DFT results

Q: What does r2SCAN shifted to the HSE06 gap give for BaZnSe2O8 [R-3]?
A: The onset of direct absorption at 1 per μm is 5.99 eV, the calculated onset above band gap is 0.62 eV, the onset of direct absorption at 10 per μm is 6.40 eV, the direct absorption at 589 nm is 0.00 per μm and the efficiency of an ideal solar cell 0.5 μm thick by direct absorption is 0.0 %.